crystal; space group; functional; threshold photon energy ħω_ib for interband absorption [eV]; solar absorptivity of the opaque material [%]; visible transmittance T_vis at a film thickness of 10 nm [%]; energy width ΔE of the hyperbolic window [eV]; average interband ε₂ between 800 and 2500 nm
IrMg2BiO8; Cmmm; r2SCAN; 0.45; 67; 47; 0.00; 6.0